Computed values

rhombohedral CdSiS3 (space group R-3); r2SCAN+D3(BJ); unit cell volume (hexagonal axes, Z = 6) 561.3 Å³; volume per atom 18.71 Å³
monoclinic Ag2HgSiOTe3 (space group Cm); SevenNet-0 (machine-learned potential); unit cell volume 445.3 Å³; number of formula units Z 2; volume per atom 27.83 Å³
Hg2CdZnSeS3 (space group P21); r2SCAN+rVV10; unit cell volume 390.1 Å³; number of atoms in the cell 16
monoclinic Ba2ZnSn (space group P2_1/m); PET-OMat-S (machine-learned potential); unit cell volume 310.3 Å³; number of formula units Z 2; volume per atom 38.79 Å³
Au; PET-OMAD-S (machine-learned potential); unit cell volume 67.75 Å³; number of atoms in the cell 4
tetragonal Au2PdIn (space group I4/mmm); optB86b-vdW; unit cell volume 140.5 Å³; number of formula units Z 2
tetragonal Mg2ScSn (space group P4/mmm); LDA; unit cell volume 82.66 Å³; number of atoms in the cell 4
orthorhombic MnP (space group Pnma); PBE; unit cell volume 96.47 Å³; number of formula units Z 4
HfTi5Mo2Ga4 (space group C2/m); r2SCAN; unit cell volume 385.7 Å³; number of formula units Z 2; volume per atom 16.07 Å³
monoclinic Ba3MoO6 (space group C2/m); r2SCAN; unit cell volume (20 atoms) 337.3 Å³; volume per atom 16.87 Å³
orthorhombic KLi2AgI4 (space group Aem2); HISS; unit cell volume (32 atoms) 1243 Å³; volume per atom 38.85 Å³
hexagonal TaP (space group P6_3/mmc); PBEsol; unit cell volume 75.39 Å³; number of formula units Z 2; volume per atom 18.85 Å³